Calculated properties

## BaSrV2O6 (Fm-3m)
PET-OMat-S (machine-learned potential) results
volume of the unit cell: 497.1 Å³
number of formula units Z: 4
volume per atom: 12.43 Å³

## NbVCu8 (#65)
PET-OMat-S (machine-learned potential) results
unit-cell volume (Z = 2): 253.5 Å³

## PtPdGe (#189)
DFT (PBEsol) results
cell volume V (Z = 3): 135.5 Å³

## Cd4S2SeTe (I-4)
DFT (PBEsol) results
conventional cell volume: 444.4 Å³
number of atoms in the cell: 16
volume per atom: 27.78 Å³

## Rh3NiAl6 (#38)
r2SCAN+rVV10 results
conventional cell volume (20 atoms): 267.2 Å³

## hexagonal close-packed Mo
DFT (PBEsol) results
unit cell volume: 31.17 Å³
number of atoms in the cell: 2

## La5Al (#65)
DFT (PBEsol) results
unit-cell volume: 364.5 Å³
number of formula units Z: 2
volume per atom: 30.37 Å³

## YNbRu2 (P4/mmm)
r2SCAN meta-GGA results
cell volume V: 70.52 Å³
number of atoms in the cell: 4

## Cu2HfSe3 (#11)
r2SCAN+D3(BJ) results
volume of the unit cell: 254.5 Å³
number of formula units Z: 2

## Ge2BiGaTe5 (#8)
vdW-DF2 results
unit cell volume (18 atoms): 670.5 Å³

## CsHgVBr6 (#5)
r2SCAN+U+rVV10 results
cell volume (18 atoms): 666.7 Å³

## BaLa15Ni8O32 (#1)
r2SCAN+U results
volume of the conventional unit cell: 764.4 Å³
number of atoms in the cell: 56
volume per atom: 13.65 Å³